Calculated properties

r2SCAN predicts that Ca2Pt4ZnSi3 in P-4m2 has a distance to the convex hull of 0.0 meV per atom, a cohesive energy of the solid of 5.22 eV atom⁻¹, a Fermi-level density of states of 0.49 per eV per atom, a γ_band of 11.4 mJ/(mol K²), a density of 9.51 g/cm^3 and a formation enthalpy with spin-orbit coupling of -0.961 eV atom⁻¹.
r2SCAN predicts that Ni2PdPtSi2 in P4mm has a distance to the convex hull of 0.0 meV per atom, a cohesive energy of the solid of 5.40 eV atom⁻¹, a Fermi-level density of states of 0.13 per eV per atom, a γ_band of 1.86 mJ/(mol K²), a density of 10.44 g/cm^3 and a formation enthalpy with spin-orbit coupling of -0.646 eV atom⁻¹.
r2SCAN gives Pd4AgTe in P2_1/m a distance to the convex hull of 8 meV per atom, a cohesive energy of the solid of 3.79 eV atom⁻¹, a Fermi-level density of states of 0.46 per eV per atom, a γ_band of 6.54 mJ/(mol K²), a density of 10.69 g/cm^3 and a formation enthalpy with spin-orbit coupling of -0.194 eV atom⁻¹.
r2SCAN gives TaPd2Au2 in C2/m a distance to the convex hull of 0.0 meV per atom, a cohesive energy of the solid of 4.93 eV atom⁻¹, a Fermi-level density of states of 0.31 per eV per atom, a γ_band of 3.60 mJ/(mol K²), a density of 16.27 g/cm^3 and a formation enthalpy with spin-orbit coupling of -0.350 eV atom⁻¹.
r²SCAN+U gives Sr5Ca3Mn6Fe2O24 in Pm a distance to the convex hull of 41 meV per atom, a Fermi-level density of states of 0.06 per eV per atom, a γ_band of 6.0 mJ/(mol K²) and a density of 5.27 g/cm^3.
r2SCAN predicts that Fr4NaCd3F12 in Im-3m has a distance to the convex hull of 0.0 meV per atom, a Fermi-level density of states of 0.34 per eV per atom, a γ_band of 16.0 mJ/(mol K²), a density of 6.67 g/cm^3 and a formation enthalpy with spin-orbit coupling of -2.609 eV atom⁻¹.
r2SCAN predicts that Ba4Cu3In in Pmm2 has a distance to the convex hull of 101 meV per atom, a cohesive energy of the solid of 2.87 eV atom⁻¹, a Fermi-level density of states of 0.96 per eV per atom, a γ_band of 18.00 mJ/(mol K²) and a density of 5.17 g/cm^3.
r2SCAN gives Sr2Pt3AgAs4 in P-4m2 a distance to the convex hull of 89 meV per atom, a cohesive energy of the solid of 4.29 eV atom⁻¹, a Fermi-level density of states of 0.27 per eV per atom, a γ_band of 6.5 mJ/(mol K²), a density of 9.49 g/cm^3 and a formation enthalpy with spin-orbit coupling of -0.778 eV atom⁻¹.
r2SCAN gives Ca5PtGe2 in I4/mcm a distance to the convex hull of 83 meV per atom, a cohesive energy of the solid of 3.70 eV atom⁻¹, a Fermi-level density of states of 0.30 per eV per atom, a γ_band of 5.68 mJ/(mol K²), a density of 4.23 g/cm^3 and a formation enthalpy with spin-orbit coupling of -0.703 eV atom⁻¹.
r2SCAN predicts that Zr10Ga3Bi3 in P-62m has a distance to the convex hull of 46 meV per atom, a cohesive energy of the solid of 5.04 eV atom⁻¹, a Fermi-level density of states of 0.52 per eV per atom, a γ_band of 19.7 mJ/(mol K²), a density of 8.24 g/cm^3 and a formation enthalpy with spin-orbit coupling of -0.509 eV atom⁻¹.
r2SCAN gives Ca4Pd3Au in P4/mmm a distance to the convex hull of 20 meV per atom, a cohesive energy of the solid of 3.72 eV atom⁻¹, a Fermi-level density of states of 0.29 per eV per atom, a γ_band of 5.52 mJ/(mol K²), a density of 6.37 g/cm^3 and a formation enthalpy with spin-orbit coupling of -0.705 eV atom⁻¹.
r2SCAN gives Ti4MoCu in P4/mmm a distance to the convex hull of 81 meV per atom, a cohesive energy of the solid of 4.73 eV atom⁻¹, a Fermi-level density of states of 1.29 per eV per atom, a γ_band of 18.30 mJ/(mol K²) and a density of 6.18 g/cm^3.
r2SCAN gives PdPt9Zn2 in P4/mmm a distance to the convex hull of 0.0 meV per atom, a cohesive energy of the solid of 5.12 eV atom⁻¹, a Fermi-level density of states of 0.80 per eV per atom, a γ_band of 22.7 mJ/(mol K²), a density of 18.52 g/cm^3 and a formation enthalpy with spin-orbit coupling of -0.253 eV atom⁻¹.
r²SCAN+rVV10 predicts that Ag2HgSnTeSe3 in Cm has a distance to the convex hull of 33 meV per atom, a cohesive energy of the solid of 2.87 eV atom⁻¹, a Fermi-level density of states of 0.005 per eV per atom, a γ_band of 0.096 mJ/(mol K²), a density of 6.47 g/cm^3 and a formation enthalpy with spin-orbit coupling of -0.227 eV atom⁻¹.
r2SCAN gives BaNi6As2 in P4/mmm a distance to the convex hull of 83 meV per atom, a cohesive energy of the solid of 4.31 eV atom⁻¹, a Fermi-level density of states of 0.81 per eV per atom, a γ_band of 17.28 mJ/(mol K²) and a density of 7.46 g/cm^3.
r²SCAN+U predicts that Co2O3F in Cmcm has a distance to the convex hull of 188 meV per atom, a Fermi-level density of states of 0.02 per eV per atom, a γ_band of 0.30 mJ/(mol K²) and a density of 5.60 g/cm^3.
r²SCAN+rVV10 predicts that Sr6SbSe4 in Cmcm has a distance to the convex hull of 45 meV per atom, a cohesive energy of the solid of 4.29 eV atom⁻¹, a Fermi-level density of states of 0.02 per eV per atom, a γ_band of 0.6 mJ/(mol K²), a density of 4.41 g/cm^3 and a formation enthalpy with spin-orbit coupling of -1.987 eV atom⁻¹.
r2SCAN gives La4Au in I4/m a distance to the convex hull of 32 meV per atom, a cohesive energy of the solid of 4.18 eV atom⁻¹, a Fermi-level density of states of 1.08 per eV per atom, a γ_band of 12.75 mJ/(mol K²), a density of 7.35 g/cm^3 and a formation enthalpy with spin-orbit coupling of -0.354 eV atom⁻¹.
r2SCAN gives Hf4GaN2 in Cmcm a distance to the convex hull of 51 meV per atom, a cohesive energy of the solid of 6.71 eV atom⁻¹, a Fermi-level density of states of 0.31 per eV per atom, a γ_band of 5.18 mJ/(mol K²), a density of 12.89 g/cm^3 and a formation enthalpy with spin-orbit coupling of -1.304 eV atom⁻¹.
r2SCAN gives Cu3In in Pmmn a distance to the convex hull of 24 meV per atom, a cohesive energy of the solid of 3.53 eV atom⁻¹, a Fermi-level density of states of 0.30 per eV per atom, a γ_band of 2.84 mJ/(mol K²) and a density of 9.16 g/cm^3.
r2SCAN predicts that HfPtGe in Pnma has a distance to the convex hull of 108 meV per atom, a cohesive energy of the solid of 6.27 eV atom⁻¹, a Fermi-level density of states of 0.05 per eV per atom, a γ_band of 0.36 mJ/(mol K²), a density of 14.71 g/cm^3 and a formation enthalpy with spin-orbit coupling of -0.946 eV atom⁻¹.
r²SCAN+rVV10 predicts that RbCuPuTe2Se in P21/m has a distance to the convex hull of 27 meV per atom, a cohesive energy of the solid of 3.83 eV atom⁻¹, a Fermi-level density of states of 0.40 per eV per atom, a γ_band of 5.70 mJ/(mol K²), a density of 6.25 g/cm^3 and a formation enthalpy with spin-orbit coupling of -1.105 eV atom⁻¹.
r2SCAN gives Zr4ZnSnC2 in P-6m2 a distance to the convex hull of 69 meV per atom, a cohesive energy of the solid of 6.08 eV atom⁻¹, a Fermi-level density of states of 0.48 per eV per atom, a γ_band of 9.04 mJ/(mol K²), a density of 6.76 g/cm^3 and a formation enthalpy with spin-orbit coupling of -0.739 eV atom⁻¹.
r2SCAN gives Zn5Ga3 in P4/mmm a distance to the convex hull of 81 meV per atom, a cohesive energy of the solid of 1.90 eV atom⁻¹, a Fermi-level density of states of 0.28 per eV per atom, a γ_band of 5.28 mJ/(mol K²) and a density of 7.19 g/cm^3.